Calculated properties

CdInGaSe4 (space group I-4) | MACE-MPA-0+D3(BJ) (machine-learned potential) | unit cell volume (14 atoms) 378.6 Å³
Li3Sb (space group Fm-3m) | MACE-MPA-0 (machine-learned potential) | unit cell volume 282.2 Å³ | number of formula units Z 4
La3Rh4Si4 (space group I4/mmm) | r²SCAN | unit cell volume (Z = 2) 436.5 Å³ | volume per atom 19.84 Å³
SrLi2PtPb (space group I4mm) | r²SCAN | unit cell volume 230.9 Å³ | number of formula units Z 2